Computed values

compound	space group	theory	result
HfPd9Si2	P4/mmm	PET-MAD-S 1.6 (machine-learned potential)	volume of the conventional unit cell (12 atoms) 176.8 Å³
TiSiTaC<sub>3</sub>	C222<sub>1</sub>	PET-OMAD-S (machine-learned potential)	unit cell volume (24 atoms) 297.8 Å³; volume per atom 12.41 Å³
FeNiPt<sub>4</sub> intermetallic	Cmmm	r²SCAN	unit cell volume (12 atoms) 169.3 Å³
Y6VBi2	P-62m	r2SCAN+rVV10	cell volume V 261.6 Å³; number of formula units Z 1
zirconium aluminum nitride Zr<sub>6</sub>AlN	R-3	HSE	cell volume V (hexagonal axes, 24 atoms) 479.0 Å³
NaMnFeO3	P1	r2SCAN+U	conventional cell volume 321.1 Å³; number of atoms in the cell 24
rubidium potassium cadmium silicide RbKCdSi	Amm2	r²SCAN	cell volume V 560.3 Å³; number of atoms in the cell 16
CsMg<sub>4</sub>P<sub>2</sub>As	P4/mmm	optB88-vdW	unit cell volume (Z = 1) 207.8 Å³
zirconium tin platinum selenide ZrSnPt<sub>2</sub>Se<sub>8</sub>	P1	rev-vdW-DF2	unit cell volume 569.9 Å³; number of formula units Z 2
Ca<sub>2</sub>LaGaCu<sub>2</sub>Se<sub>6</sub>	Pm	GGA-PBEsol	unit cell volume 276.5 Å³; number of atoms in the cell 12
RuRhAgTi intermetallic	F-43m	GGA-PBEsol	conventional cell volume (Z = 4) 234.0 Å³
niobium iron antimonide NbFeSb	F-43m	GGA-PBEsol	unit-cell volume 204.1 Å³; number of atoms in the cell 12
Al<sub>3</sub>BSb<sub>4</sub>	Cm	GGA-PBE	unit cell volume (Z = 2) 433.7 Å³
silver bismuth platinum sulfide AgBiPtS<sub>3</sub>	P2<sub>1</sub>2<sub>1</sub>2<sub>1</sub>	r²SCAN	conventional cell volume 526.3 Å³; number of formula units Z 4; volume per atom 21.93 Å³
ruthenium palladium nickel silicide RuPd<sub>2</sub>NiSi<sub>4</sub>	Pm	GGA-PBE	unit-cell volume (8 atoms) 112.0 Å³
thallium fluoride TlF	Fm-3m	optB86b-vdW	unit cell volume 174.1 Å³; number of atoms in the cell 8